Simulation summary

When Ag1 Ce1 Cl6 in C2/m is calculated with r²SCAN+rVV10, the number of electrons in occupied 4d states per Ag atom is 9.5, the normalized first moment of the occupied Ag 4d projected density of states about the VBM is -3.40 eV, the number of electrons in occupied 5d states per Ce atom is 2.0, the number of electrons in occupied 4f states per Ce atom is 1.0, the normalized first moment of the occupied Ce 4f projected density of states about the VBM is -1.28 eV and the number of electrons in occupied 3p states per Cl atom is 5.3.
We ran r²SCAN+rVV10 on Pm-3n Nb3Te(100) with a Cmcm TiSi2(010) overlayer, fit 3 and found that its work per unit area to separate the interface into two free surfaces is 3.22 J/m², its smallest cross-interface atomic separation is 2.40 Å and its work function difference (TiSi2 minus Nb3Te) is 0.453 eV.